DFT results

According to GGA-PBEsol, YSc3Hf4Ag4 (Cm, #8) has a volume of 20.6 Å³/atom.